- Dy1 H1 S1 (P6₃/mmc, No. 194): r²SCAN+rVV10 volume of the unit cell 89.10 Å³, number of formula units Z 2, volume per atom 14.85 Å³
- Se2 Zr1 (P6₃/mmc, No. 194): PBE+D3(BJ) cell volume (Z = 2) 146.5 Å³
- spinel Mg₂GeO₄: DFT-PBEsol cell volume 563.7 Å³, number of formula units Z 8
- As3 Y2 Zr1 (I4/mmm, No. 139): MACE-MPA-0 (machine-learned potential) unit cell volume 277.2 Å³, number of formula units Z 2